Calculated properties

Crystal	Space group	Case	experimental value	Theory	Result
NaAgSb2	P2_12_12_1	-	-	HSE06	calculated Eg 0.56 eV
La4SnPS2	P2/m	-	-	r2SCAN+rVV10	average net Bader charge per La atom 1.61 e; average net Bader charge per Sn atom -1.69 e; average net Bader charge per P atom -1.81 e; average net Bader charge per S atom -1.47 e
thallium bismuth sulfide	R-3m	-	a = 4.15 Å (rhombohedral, hexagonal axes)	PBEsol	length of lattice vector a 4.083 angstrom; c-axis lattice parameter 21.784 angstrom
CdHgSeTe	Pm	+1.6% uniaxial strain along [001]	-	N12	E_strained − E_unstrained 0.898 meV/atom; axial stress under uniaxial loading (tensile positive) 0.647 GPa